Computed values

Crystal, Symmetry, System, Method, ε∞ (scissor-corrected to the HSE06 gap), Static dielectric constant ε0 with a scissor correction to the HSE06 gap
trigonal Mg2Ga2Te2Se3, "P-3m1, #164", carriers: holes, "PBEsol, with the gap widened to HSE06's", 7.5, 14.4
rhombohedral WSeS, "R3m, #160", carriers: electrons, "PBEsol, with the gap widened to HSE06's", 10.7, 10.9